Calculated properties

Pd5PtAs (space group P4/mmm) / DFT-r2SCAN / states at Fermi level with spin-orbit coupling: 0.61 per eV per atom
ZrSc₅ (space group P6̄2m) / DFT-r2SCAN / mean Bader charge (Sc): 0.71 e / mean Bader charge (Zr): -3.34 e
TaTi₂ZrN₄ (space group P2/m) / DFT-r2SCAN / electrons per atom (filled shells, N 2p): 4.2 / band centre from the Fermi level (filled shells, N 2p): -5.83 eV
CaFe₂P₄O₁₄ (space group P1̄), at a temperature of 300 K / r2SCAN+U / lattice thermal conductivity (a): 2.7 W/(m K) / lattice thermal conductivity (b): 2.9 W/(m K) / lattice thermal conductivity (c): 2.2 W/(m K)
SnAuY₂ (space group Amm2) / DFT-r2SCAN / elastic constant (C11): 125 GPa / elastic constant (C12): 65.6 GPa / elastic constant (C13): 54.4 GPa / elastic constant (C22): 108 GPa / elastic constant (C23): 42.2 GPa / elastic constant (C33): 150 GPa
BiMgCa₂As (space group Cmc2₁) / DFT-PBEsol / bulk modulus: 41 GPa
Ir₆NbTa (space group P6̄m2), (1,1) superlattice / PET-OMat-S (machine-learned potential) / volume: 15.1 Å³/atom
C₂H₁₈MnN₂O₁₂S₂ (space group P1̄) / r2SCAN+U+rVV10 / effective density of valence states at 300 K: 9.8e+20 per cm³ / distance to the next valence band of its spin: 0.01 eV / distance to the valence top of the other spin: 1.27 eV
Cu2Au2Ga (space group C2/c) / DFT-r2SCAN / resistivity times mean free path along worst axis: 13.2 ×10⁻¹⁶ Ω m²
Si2N2O (space group Cmc21), C on N's site next to interstitial H / PBE0 (remark: C_N–H_i(-2) is lower with its parts further apart) / transition level above valence band (0/-2): 5.92 eV
film of a-Sc₀.₉Mg₀.₁O₁.₄₅ on GaN / DFT-r2SCAN (remark: a learned potential made the glass) / insulator density: 3.57 g/cm³ / insulator's optical permittivity: 4.05
Mo₃TlRb₂F₁₂ (space group C2/m) / DFT-HSE06 / calculated least direct gap: 3.57 eV
TiGeSi (space group Cmcm), (110) surface plane, outermost layer Ti, subsurface Si / DFT-r2SCAN / outer atoms move out from slab middle (Ti): -0.26 Å
ottemannite ditin trisulfide, As at the S position, 4c site at fractional coordinates (0.02, 0.25, 0.39), growth optimized for forming this defect / r2SCAN+rVV10 with HSE06 band edges (remark: further charges may be stable) / formation energy with Fermi level at valence band top (charge +1): 1.46 eV / formation energy with Fermi level at valence band top (charge -1): 1.30 eV
Cr₂CoBaO₈ (space group C2/m) / r2SCAN+U (remark: has imaginary modes; without LO-TO splitting) / highest zone-center phonon: 978 cm-1
Ti4AlCO2 (space group P63/mmc) / DFT-r2SCAN / formation energy: -1.76 eV/atom
NiCrY₂Si₂C (space group Cm) / DFT-r2SCAN / states at the Fermi level per eV per atom of its element (Y 4d): 0.52 / states at the Fermi level per eV per atom of its element (Cr 3d): 0.87 / states at the Fermi level per eV per atom of its element (Ni 3d): 0.44 / states at the Fermi level per eV per atom of its element (Si 3p): 0.21 / states at the Fermi level per eV per atom of its element (C 2p): 0.13
PuCdBa₂O₆ (space group P2₁/c) / DFT-r2SCAN / hole mass (at 6° from the normal to the ab plane): 12 m_e / hole mass (along b): 22 m_e / hole mass (at 6° from a): 26 m_e
Fe₄La₂Ba₆O₁₅ (space group Cc) / r2SCAN+U / formation energy: -2.73 eV/atom
Ag2CuF4 (space group Cmce), +0.5% biaxial strain in the (001) plane / SCAN / magnetic moment: 0.14 μB/atom
TiNbVMo (space group F-43m) / r2SCAN+SOC / orbital moments (spins along [1 −1 1], Nb): -0.006 μB / orbital moments (spins along [1 −1 1], V): -0.034 μB / orbital moments (spins along [110], Nb): -0.005 μB / orbital moments (spins along [110], V): -0.038 μB
PuTlGe₂Br₈ (space group P1̄) / r2SCAN+rVV10 / volume: 34.1 Å³/atom
Au₂Rb₅CsBr₄ (space group C2/m), -1% biaxial strain parallel to (001) / r2SCAN+D4 (remark: without LO-TO splitting) / highest zone-center phonon: 94 cm-1
BiAsSe₃ (space group R3m), 2D sheet, 2-layer stack / r2SCAN+rVV10 / surface ionization energy: 5.73 eV
TaZr₅Hf₂N₈ (space group P1), C at the N position (site 8 of 8), substituted fraction x = 1/16 / DFT-r2SCAN / lattice constant a: 3.155 Å / lattice constant b: 6.314 Å / lattice constant c: 9.991 Å / mean distance from the doped site to its 6 nearest neighbours: 2.281 Å / change in volume per atom: 0.506 %
V5Mn (space group C2/m) / DFT-r2SCAN / plasma frequency: 4.81 eV / rms Fermi velocity: 3.33 ×10⁵ m/s / resistivity times mean free path: 7.79 ×10⁻¹⁶ Ω m² / lowest plasma frequency: 3.82 eV / highest plasma frequency: 6.01 eV / resistivity times mean free path along best axis: 4.89 ×10⁻¹⁶ Ω m²
C₄H₆CaN₆O₈P₂ (space group P2₁/c) / r2SCAN+rVV10 / mean Bader charge (Ca): 1.68 e / mean Bader charge (C): 2.01 e / mean Bader charge (P): 3.78 e / mean Bader charge (O): -1.40 e / mean Bader charge (N): -1.53 e / mean Bader charge (H): 0.52 e
Zn2ZrF8 (space group C2/m) / r2SCAN shifted to the HSE06 gap / refractive index at long wavelengths: 1.52 / electronic permittivity: 2.31 / refractive index at 589 nm: 1.53 / birefringence at long wavelengths: 0.025 / birefringence at 589 nm: 0.026 / Abbe number: 79
MgTa6C3S6 (space group C2/m) / DFT-r2SCAN / nearest neighbours (Ta–C): 2.22 Å / nearest neighbours (Ta–S): 2.51 Å / nearest neighbours (Mg–S): 2.55 Å
CrKRbO₄ (space group P2₁/m) / DFT-r2SCAN / volume: 17.5 Å³/atom
a-Si₂₄.₂Mg₁₇.₅O₄₃.₁N₁₅.₂ / r2SCAN+rVV10 (remark: a learned potential made the glass) / electronic dielectric constant: 2.89 / static dielectric constant: 7.98
BaBiO₃(010)/RuSb₂(110) heterojunction / r2SCAN+rVV10 with HSE06 band edges / valence offset (film less substrate): 0.16 eV / conduction offset (film less substrate): 0.22 eV